Simulation summary

Sr<sub>3</sub>Pd<sub>4</sub>Sn<sub>4</sub> (Immm) | r²SCAN | volume-normalised absorption cross-section of a small spherical particle in water over 400–700 nm 32 μm²/μm³ | volume-normalised absorption cross-section of a small spherical particle in water over 700–1350 nm 8.7 μm²/μm³
Sr<sub>2</sub>MgIn<sub>4</sub>Ga<sub>3</sub> (P-4m2) | r²SCAN | volume-normalised absorption cross-section of a small spherical particle in water over 400–700 nm 12 μm²/μm³ | volume-normalised absorption cross-section of a small spherical particle in water over 700–1350 nm 4.6 μm²/μm³
NiRu<sub>3</sub>As<sub>6</sub>P<sub>2</sub> (P2/m) | r²SCAN | volume-normalised absorption cross-section of a small spherical particle in water over 400–700 nm 6.5 μm²/μm³ | volume-normalised absorption cross-section of a small spherical particle in water over 700–1350 nm 3.0 μm²/μm³
Ni<sub>20</sub>Zn<sub>3</sub>P<sub>6</sub> (Fm-3m) | r²SCAN | volume-normalised absorption cross-section of a small spherical particle in water over 400–700 nm 19 μm²/μm³ | volume-normalised absorption cross-section of a small spherical particle in water over 700–1350 nm 4.7 μm²/μm³
CaC<sub>12</sub> (P6/mmm) | r2SCAN+rVV10 | volume-normalised absorption cross-section of a small spherical particle in water over 400–700 nm 38 μm²/μm³ | volume-normalised absorption cross-section of a small spherical particle in water over 700–1350 nm 16 μm²/μm³
Cu<sub>3</sub>Ag<sub>2</sub>Al<sub>8</sub> (Cmmm) | r²SCAN | volume-normalised absorption cross-section of a small spherical particle in water over 400–700 nm 8.7 μm²/μm³ | volume-normalised absorption cross-section of a small spherical particle in water over 700–1350 nm 7.3 μm²/μm³
SrPt3As (P4mm) | r²SCAN | volume-normalised absorption cross-section of a small spherical particle in water over 400–700 nm 20 μm²/μm³ | volume-normalised absorption cross-section of a small spherical particle in water over 700–1350 nm 4.5 μm²/μm³
TiCoPt<sub>2</sub> (I4/mmm) | r²SCAN | volume-normalised absorption cross-section of a small spherical particle in water over 400–700 nm 7.6 μm²/μm³ | volume-normalised absorption cross-section of a small spherical particle in water over 700–1350 nm 3.0 μm²/μm³